Simulation summary

- ordered W0.6Mo0.4 (space group Fmmm, #69): PET-MAD-S 1.6 (machine-learned potential) cell volume (20 atoms) 318.0 Å³
- Ca3AsP2 (space group P-62m, #189): r2SCAN+rVV10 unit cell volume 294.8 Å³, number of atoms in the cell 12, volume per atom 24.57 Å³
- La2Pd6B (space group R-3m, #166): DFT-r2SCAN cell volume (hexagonal axes, 27 atoms) 472.0 Å³
- Zr2Ir3CuSi4 (space group P-4m2): OFR2 unit cell volume 154.2 Å³, number of atoms in the cell 10, volume per atom 15.42 Å³
- rock salt scandium mononitride: rVV10 unit cell volume 92.96 Å³, number of atoms in the cell 8, volume per atom 11.62 Å³
- CoNiAl5 (space group Cm): DFT-PBE unit cell volume (14 atoms) 194.2 Å³
- MgHgO2 (space group P3m1): PET-OMat-S (machine-learned potential) unit cell volume (4 atoms) 60.13 Å³
- Cs2Po (space group Fm-3m, #225): r2SCAN+rVV10 volume of the conventional unit cell (12 atoms) 738.5 Å³
- Ag3W (space group Fm-3m): SevenNet-0 (machine-learned potential) volume of the unit cell (Z = 4) 276.5 Å³
- delafossite YCuO2 (space group R-3m, #166): vdW-DF3-opt1 cell volume (hexagonal axes, Z = 3) 181.7 Å³, volume per atom 15.14 Å³
- AgTlSiSe4 (space group I-4, #82): DFT-HSE06 volume of the conventional unit cell 373.2 Å³, number of formula units Z 2
- potassium triborate (space group P21/c, #14): DFT-PBE unit cell volume 1364 Å³, number of atoms in the cell 108
- KHgBr3 (space group Pm-3m, #221): DFT-PBEsol conventional cell volume 166.2 Å³, number of atoms in the cell 5
- GdPtGa (space group P-62m, #189): DFT-r2SCAN volume of the unit cell (Z = 3) 179.5 Å³
- HoNiGe3 (space group Cmmm, #65): DFT-r2SCAN volume of the conventional unit cell 352.6 Å³, number of formula units Z 4
- MgCo2Ga5 (space group Pnnm, #58): DFT-PBE unit-cell volume (Z = 2) 257.9 Å³
- Hf2PdSb3 (space group P-4m2, #115): DFT-r2SCAN cell volume V 132.8 Å³, number of formula units Z 1
- ScSnH (space group P-6m2): DFT-r2SCAN unit cell volume (3 atoms) 48.84 Å³
- zinc-blende AlP (space group F-43m): GFN1-xTB (tight binding) volume of the unit cell (8 atoms) 172.0 Å³
- NaSbOCl4 (space group C2/m): BEEF-vdW conventional cell volume 347.7 Å³, number of formula units Z 2
- BiSbAs2 (space group R3m, #160): PBEsol+D3 unit-cell volume (hexagonal axes, 12 atoms) 314.7 Å³
- CsCr2F6 (space group C2, #5): DFT-r2SCAN volume of the unit cell 653.4 Å³, number of formula units Z 4, volume per atom 18.15 Å³
- perovskite strontium germanate: RPBE volume of the unit cell (Z = 1) 58.95 Å³
- CsZr12Ge12Sb8Te4 (space group Fmmm): r2SCAN+rVV10 volume of the conventional unit cell 3676 Å³, number of atoms in the cell 148